DFT results

Sc2SiTe (R3m) was studied in PET-MAD-S 1.6 (machine-learned potential), where its unit cell volume (hexagonal axes, Z = 3) equals 277.7 Å³.

Within DFT-PBE, Ti2CN (C2/m) is found to have a volume of the unit cell (Z = 6) of 236.4 Å³.

Within rVV10, WSSe (P-6m2) is found to have a volume of the unit cell (Z = 2) of 119.6 Å³.

Within PET-OMat-S (machine-learned potential), Cu3CoPt2Ni2 (Pmmm) is found to have a volume of the conventional unit cell of 100.0 Å³ and a number of formula units Z of 1.

Within DFT-r2SCAN, CaF2-type nickel disilicide is found to have a volume of the conventional unit cell (12 atoms) of 156.0 Å³.

Cd3B2Ge3C2 (P-6m2) was studied in DFT-PBE, where its cell volume (10 atoms) equals 158.5 Å³ and its volume per atom equals 15.85 Å³.

Tl4TiS4 (P-1) was studied in r²SCAN+rVV10, where its volume of the conventional unit cell equals 504.0 Å³ and its number of formula units Z equals 2.

Ba3SrTe2O9 (P-3m1) was studied in DFT-r2SCAN, where its cell volume (15 atoms) equals 241.2 Å³ and its volume per atom equals 16.08 Å³.

MgZn7O8 (Pm) was studied in PET-OMat-S (machine-learned potential), where its volume of the conventional unit cell equals 198.1 Å³, its number of formula units Z equals 1 and its volume per atom equals 12.38 Å³.

Within DFT-r2SCAN, LiIrSe2 (Pnma) is found to have a unit cell volume of 279.5 Å³ and a number of atoms in the cell of 16.

ZrSeTe (P-6m2) was studied in PBE+D3(BJ), where its cell volume V equals 160.1 Å³, its number of atoms in the cell equals 6 and its volume per atom equals 26.68 Å³.

Within r²SCAN+U+rVV10, MnB2O4 (C2/c) is found to have a unit-cell volume (28 atoms) of 233.8 Å³.

TiZn (P4/mmm) was studied in PET-MAD-S 1.6 (machine-learned potential), where its conventional cell volume (2 atoms) equals 30.36 Å³.

TiVCu (P4/nmm) was studied in DFT-r2SCAN, where its cell volume (Z = 2) equals 84.00 Å³ and its volume per atom equals 14.00 Å³.

Within r²SCAN+rVV10, CuAlSn2O6 (R3) is found to have a unit cell volume (hexagonal axes, 30 atoms) of 323.5 Å³ and a volume per atom of 10.78 Å³.

YGaO3 (C2/c) was studied in DFT-r2SCAN, where its unit cell volume equals 532.8 Å³ and its number of formula units Z equals 8.

Within DFT-r2SCAN, 3C-SiC (F-43m) is found to have a cell volume (8 atoms) of 83.19 Å³ and a volume per atom of 10.40 Å³.

Within r²SCAN+U, CrVO3 (R-3) is found to have a unit cell volume (hexagonal axes) of 297.9 Å³ and a number of atoms in the cell of 30.

Within DFT-r2SCAN, Pt5Cu4Sb (P-1) is found to have a unit cell volume of 143.3 Å³ and a number of atoms in the cell of 10.

Within DFT-r2SCAN, Na2MnNpSe4 (P2/m) is found to have a cell volume (Z = 1) of 195.3 Å³.

Ba2GaGe (Amm2) was studied in DFT-r2SCAN, where its cell volume V equals 277.3 Å³ and its number of atoms in the cell equals 8.

Within GFN1-xTB (tight binding), PdCo2NiSi8 (C2/m) is found to have a volume of the conventional unit cell of 352.7 Å³, a number of atoms in the cell of 24 and a volume per atom of 14.70 Å³.

Within r²SCAN+rVV10, Hf2TiS2Se4 (P-3m1) is found to have a conventional cell volume of 208.4 Å³ and a number of atoms in the cell of 9.

Within DFT-r2SCAN, tetragonal strontium hafnate (I4/mcm) is found to have a cell volume of 273.6 Å³ and a number of formula units Z of 4.

Within DFT-PBEsol, NbTaGe (I4/mmm) is found to have a volume of the conventional unit cell (12 atoms) of 203.6 Å³ and a volume per atom of 16.97 Å³.

Within DFT-PBEsol, InGa3AlP5 (Cm) is found to have a cell volume of 423.0 Å³, a number of formula units Z of 2 and a volume per atom of 21.15 Å³.

Within DFT-r2SCAN, Na2HfMoO6 (P-31c) is found to have a unit cell volume of 263.8 Å³ and a number of atoms in the cell of 20.

ThRu2P2 (Pnma) was studied in DFT-r2SCAN, where its volume of the unit cell (Z = 4) equals 328.6 Å³.

1T-vanadium diselenide was studied in PBE0, where its unit-cell volume (Z = 1) equals 71.43 Å³.

Within DFT-r2SCAN, CsAu2F7 (C2/c) is found to have a volume of the unit cell (40 atoms) of 737.6 Å³.

Within DFT-PBEsol, NaAsTe2 (P4/mbm) is found to have a unit-cell volume (Z = 2) of 212.1 Å³.

Within DFT-r2SCAN, Ca2Co4B4ON (Cmmm) is found to have a cell volume V (24 atoms) of 245.6 Å³ and a volume per atom of 10.23 Å³.